First-principles data

MoInO4 (#65) was studied in Boltzmann equation in r2SCAN+U, where its r2SCAN+U coherence fraction κ_C/(κ_P + κ_C) at 300 K equals 2.35 % and its mean relative phonon linewidth at 300 K (r2SCAN+U) equals 2.3 %.